Within r²SCAN+rVV10, CaAgBi2 (P4/nmm) is found to have a N(E_F) including spin-orbit coupling of 0.48 per eV per atom.